Simulation summary

With r²SCAN+rVV10, we obtain for LiBaAs (P-6m2) a cell volume (Z = 1) of 80.46 Å³. With DFT (PBE), we obtain for Sc4Co4Ge7 (I4/mmm) a volume of the unit cell of 920.4 Å³, a number of formula units Z of 4 and a volume per atom of 15.34 Å³.